| crystal | symmetry | system | theory | remark | result |
|---|---|---|---|---|---|
| CsLiSe | P4/nmm | - | rev-vdW-DF2 | - | C13 15.01 GPa; C33 31.66 GPa; C44 10.96 GPa; VRH Poisson's ratio 0.248; isotropic aggregate V_P 3.045 km s⁻¹; S-wave velocity of the polycrystalline material 1.764 km s⁻¹ |
| C4H12CuN2O6 | C2/c, monoclinic | - | HSEsol | - | calculated E_gap 3.80 eV |
| CrP4 | C2/c | neutral P vacancy, site 8f at 0.23 0.27 0.81, P-rich | r2SCAN | - | E_f (unrelaxed) 2.50 eV; Δμ_tot 3 Bohr magnetons |
| RbAl6Si2F27 | C2, monoclinic | - | r2SCAN | - | bulk modulus B 41 GPa |
| Bi2MnGeS6 | R3 | - | r2SCAN + spin-orbit coupling | - | magnetic anisotropy energy density 0.073 MJ/m³; E_MCA 0.10 meV per magnetic atom |
| NdRhSi2 | Cmcm, orthorhombic | - | r2SCAN | - | atomic volume 18.6 A^3/atom |
| GaSnF5 | C2/c, monoclinic | free carriers (electrons) | HSE06 + spin-orbit coupling | - | Seebeck coefficient α for a doping density of 1e+18/cm³ at 900 K -682 μV/K; Seebeck coefficient α for a doping density of 1e+19/cm³ at 900 K -484 μV/K; Seebeck coefficient α for a doping density of 1e+20/cm³ at 900 K -292 μV/K; Seebeck coefficient α for a doping density of 1e+21/cm³ at 900 K -136 μV/K |
| TiW2In | P4/nmm | - | r2SCAN | - | formation energy -0.03 eV atom⁻¹ |
| Tb7FeI12 | R-3, rhombohedral | neutral iron vacancy, Fe-rich | r2SCAN+rVV10 | - | ΔE_f 1.25 eV |
| Rb2Sc2F4Br3Cl | I4mm, tetragonal | -4.5% biaxial strain in the (001) plane, other dimensions held | HSE06 | - | calculated E_gap 5.22 eV |
| D0c Pt3Al | - | - | r2SCAN | - | ρλ figure of merit along the worst transport axis 15.3 ×10⁻¹⁶ Ω m² |
| I-4 Ni3P(110) on P213 CoSi(100), fit 3 | - | - | r2SCAN+rVV10 | - | work of separation 3.27 J/m²; shortest interfacial contact distance 2.19 angstrom; contact potential difference 0.293 eV |
| NaCdAs | Pnma, orthorhombic | - | r2SCAN | - | hydrostatic pressure coefficient of the energy gap 69.4 meV/GPa; calculated ∂E_g/∂(ln V) -3.03 eV; calculated V(∂E_g^dir/∂V) -3.03 eV; inverse volume compressibility 43.7 GPa |
| BaPdSb | P63/mmc | - | r2SCAN+rVV10 | - | electronic density of states N(E_F) with SO coupling 0.71 per eV per atom |
| PtAl5 | I4/mcm, tetragonal | gold substitutional on platinum, 1 in 4 | HSE06 | doubtful | D(E) averaged from about 0.4 eV below to about 0.4 eV above E_F 0.196 states/eV per atom |
| MgSiB4 | Immm, orthorhombic | - | TM | - | calculated E_gap 0.00 eV |
| LaAu10Al2 | Fmmm, orthorhombic | - | r2SCAN | - | formation energy -0.40 eV atom⁻¹ |
| Ba2IrAgZn6 | Fm-3m, cubic | - | r2SCAN | - | electronic density of states N(E_F) with SO coupling 0.34 per eV per atom |
| K5HF4 | R-3m | - | vdW-DF | - | electron effective mass m* 0.56 m0 |
| CaTiO3(010)/NaCl(100) | - | - | r2SCAN+rVV10 | - | work of separation 1.06 J/m²; shortest interfacial contact distance 2.41 angstrom; interface dipole Δ 0.188 eV |
| MgYPdGa | F-43m, cubic | - | HSE06 | - | D(E) averaged from about 0.2 eV below to about 0.2 eV above E_F 0.412 states/eV per atom; average band velocity magnitude at E_F 7.346 10⁵ m/s |
| Ti4NiAl7(001) surface | Immm, orthorhombic | 12.0 Å film | HSE06 | doubtful: it includes the strain energy of another functional's geometry | surface energy 1.88 J/m² |
| Ba2InO3I | P4/nmm, tetragonal | - | r2SCAN | - | ρ 5.96 g/cm^3; energy above the convex hull of competing phases -1 meV per atom; atomisation energy per atom 4.70 eV atom⁻¹ |
| Cs3ZnBr5 | I4/mcm | - | r2SCAN+rVV10 | - | constant-volume specific heat capacity at 298 K 0.255 J g⁻¹ K⁻¹ |